Calculated properties

compound	case	theory	surface energy of the lowest termination of the easiest face at the Si-rich limit [J/m²]	work function of the lowest termination of the easiest face at the Si-rich limit [eV]
fluorite-type NiSi₂	rich: Si	DFT-r2SCAN	1.13	4.63